DFT results

We ran r²SCAN+rVV10 on C₁₆H₁₅AgN₄O₃S (space group P1̄, No. 2) and found that its volume is 10.5 Å³ per atom.

We ran r²SCAN+U on CrAg₂F₇ (space group C2/c, No. 15) and found that its energy above hull is 100 meV/atom and its density is 5.39 g/cm³.

We ran DFT-r2SCAN on Bi3NbO7 (space group P-1) and found that its elastic constant (C44) is 50.5 GPa, its elastic constant (C55) is 65.6 GPa, its elastic constant (C66) is 38.8 GPa, its elastic constant (C14) is 5.6 GPa, its elastic constant (C15) is -2.6 GPa and its elastic constant (C16) is -12.9 GPa.

We ran vdW-DF3-opt1 on a Ca-on-Pt substitution (Ca(Pt)) in 1T-PtS₂ (space group P3̄m1, No. 164) (substitution level 1/9) (remark: doubtful) and found that its substitution energy is -0.95 eV.

When RhNiMo (space group Imm2, No. 44) is calculated with DFT-r2SCAN, the plasma frequency is 6.00 eV, the rms Fermi velocity is 5.08 ×10⁵ m/s, the resistivity times mean free path is 7.32 ×10⁻¹⁶ Ω m², the lowest plasma frequency is 4.30 eV, the highest plasma frequency is 7.58 eV and the resistivity times mean free path along best axis is 4.57 ×10⁻¹⁶ Ω m².

We ran DFT-r2SCAN on L12 HgTi₃ and found that its states at the Fermi level per eV per atom of its element (Ti 3d) is 0.71 and its states at the Fermi level per eV per atom of its element (Hg 5d) is 0.038.

We ran PET-OMat-S (machine-learned potential) on In₃Al₂LaTe₆ (space group Cm, No. 8) and found that its bulk modulus is 28 GPa.

When CuRuLa₂ (space group Amm2, No. 38) is calculated with DFT-r2SCAN, the unscreened plasma energy of free electrons is 3.83 eV, the least unscreened plasma energy over polarisations is 3.36 eV, the lowest plasmon is 10.15 eV, the plasmonic quality −ε1/ε2 at 633 nm is 0.15, the sunlight absorbed by an opaque piece is 38 % and the daylight through a 10 nm film is 18 %.